When Cu16Al15SbSe16S16 (space group C2) is calculated with HSEsol, the calculated band-gap energy is 1.81 eV.
When spinel zirconium(IV) nitride is calculated with r2SCAN+SOC, the spin splitting of the valence band is 0.00 meV, the k-linear spin-splitting coefficient of the valence band is 0.00 eV Å, the spin splitting of the conduction band is 0.00 meV and the spin-splitting coefficient α for conduction electrons is 0.00 eV Å.
We ran r2SCAN+rVV10 shifted to the HSE06 gap on CeP2S6 (space group P42/m) and found that its calculated excess of the optical onset over the energy gap is 0.04 eV, its optical absorption edge at 10 μm⁻¹ (direct transitions only) is 1.86 eV, its α_dir(589 nm) is 22 per μm and its ideal solar conversion efficiency of a 0.5 micron thick PV cell without phonon-assisted absorption is 27.2 %.
When TiBrCl (space group Pmn21) is calculated with HSE06, the calculated band-gap energy is 2.63 eV.
We ran r²SCAN on Pt12AlSn3 (space group P4/mmm) and found that its R(450 nm) is 61 %, its R(550 nm) is 62 %, its R(633 nm) is 62 % and its R(650 nm) is 61 %.
When Ti3Ru2Ir (space group I4/mmm) (+1.2% (001) biaxial strain) is calculated with PBEsol+DMFT, the largest screened d-shell local moment in the paramagnetic phase is 0.132 μ_B, the largest instantaneous d-electron local moment is 1.566 μ_B and the ratio of the quasiparticle effective mass to the band mass is 1.142.
We ran r²SCAN on YScIn2N4 (space group C2/m) and found that its volume per atom is 12.8 Å3/atom.
When BaSrCa2Se4 (space group P2/m) (at 600 K) is calculated with r2SCAN+rVV10, the ω at 50% κ_ph accumulation (100 nm grains) is 61 cm^-1 and the ω at 90% κ_ph accumulation (100 nm grains) is 119 cm^-1.